Computed values

| Crystal | Symmetry | Theory | Result |
|---|---|---|---|
| CaRh2 | Fd-3m | r2SCAN | conventional cell volume (24 atoms) 422.2 Å³ |
| monoclinic Ti₂VO₅(OH) | #14 | r²SCAN+U | conventional cell volume (Z = 4) 390.0 Å³ |